DFT results

Calculations on Rh2O3(II)-type Fe2O3 (001) (outermost layer half a plane of O, subsurface O and Fe, from the bulk band edges) with HSE06 yield an E_vac − E_CBM of 4.57 eV. Experiment gives Fe2O3 (α, R-3c) a surface electron affinity of 4.5 eV.